{"compound": "CoFeGe2O6", "space_group": "#15", "method": "r²SCAN+U", "Neel temperature [K]": 26, "mean field temperature [K]": 47, "Curie Weiss temperature [K]": 17, "magnon bandwidth [meV]": 12, "fastest magnon speed [km/s]": 1.4}
{"compound": "MoFeP2", "space_group": "#194", "method": "r2SCAN", "Neel temperature [K]": 368, "mean field temperature [K]": 580, "magnon bandwidth [meV]": 323}
{"compound": "nickel(II) niobate", "space_group": "#136", "method": "r²SCAN+U", "Neel temperature [K]": 1.8, "mean field temperature [K]": 17, "Curie Weiss temperature [K]": -16, "lab value": "NiNb2O6 (columbite, Pbcn): Néel temperature = 5.7 K"}
{"compound": "Mn2Ta2O7", "space_group": "#12", "method": "r²SCAN+U", "Neel temperature [K]": 5.4, "mean field temperature [K]": 13, "Curie Weiss temperature [K]": 3.9}
{"compound": "Ba3ZnRu2O9", "space_group": "#194", "method": "r2SCAN", "remark": "With all its spins parallel, the crystal lies 259 meV per spin above this order in r2SCAN, which is far more than in the model. So its spins don't follow the model, and none of these values can be relied on", "Neel temperature [K]": 105, "mean field temperature [K]": 271, "Curie Weiss temperature [K]": -353, "magnon bandwidth [meV]": 60, "fastest magnon speed [km/s]": 32, "slowest magnon speed [km/s]": 7.2}
{"compound": "Nb6FeNi", "space_group": "#200", "method": "r2SCAN", "Neel temperature [K]": 353, "mean field temperature [K]": 446, "Curie Weiss temperature [K]": -220, "magnon bandwidth [meV]": 101, "fastest magnon speed [km/s]": 40}
{"compound": "VAs2O7", "space_group": "P21", "method": "r²SCAN+U", "Neel temperature [K]": 5.7, "mean field temperature [K]": 8.5, "Curie Weiss temperature [K]": 2.2, "magnon bandwidth [meV]": 6.8, "fastest magnon speed [km/s]": 1.3, "slowest magnon speed [km/s]": 0.74}
{"compound": "GdCrS3", "space_group": "#62", "method": "r2SCAN", "Neel temperature [K]": 128, "mean field temperature [K]": 276, "Curie Weiss temperature [K]": 2.3}
{"compound": "BaScSn", "space_group": "P4/nmm", "method": "r2SCAN", "Neel temperature [K]": 338, "magnon bandwidth [meV]": 579, "fastest magnon speed [km/s]": 20}
{"compound": "TiFeGa5", "space_group": "P4/mmm", "method": "r2SCAN", "Neel temperature [K]": 579, "mean field temperature [K]": 787, "Curie Weiss temperature [K]": -489, "magnon bandwidth [meV]": 315, "fastest magnon speed [km/s]": 130, "slowest magnon speed [km/s]": 100}
{"compound": "Rb3Tl3AgCl8", "space_group": "#12", "method": "r²SCAN+rVV10", "Neel temperature [K]": 2.6, "mean field temperature [K]": 3.9, "Curie Weiss temperature [K]": -4.2, "magnon bandwidth [meV]": 2.6}
{"compound": "LiNi(SO4)F", "space_group": "P-1", "method": "r²SCAN+U", "Neel temperature [K]": 12, "mean field temperature [K]": 30, "Curie Weiss temperature [K]": -26, "magnon bandwidth [meV]": 8.6, "fastest magnon speed [km/s]": 3.4, "slowest magnon speed [km/s]": 0.37}